formula & symmetry & method & diffusion Monte Carlo correction to the cohesive energy [eV atom⁻¹] \\
\hline
lanthanum scandate & R3c & diffusion Monte Carlo on cohesion (with LDA's fixed nodes, against r2SCAN) & 0.01 \\